Within r²SCAN, SrMgRuGa2 (P4/mmm) is found to have an imaginary part of the interband dielectric function at 0.5 eV of 0.80, an imaginary part of the interband dielectric function at 0.75 eV of 1.2, an imaginary part of the interband dielectric function at 1 eV of 1.5, an imaginary part of the interband dielectric function at 1.25 eV of 3.9, an imaginary part of the interband dielectric function at 1.5 eV of 7.0 and an imaginary part of the interband dielectric function at 2 eV of 11. Within r²SCAN, In₃Pd₇ (C2/m) is found to have an imaginary part of the interband dielectric function at 3 eV of 9.3 and an imaginary part of the interband dielectric function at 5 eV of 6.1.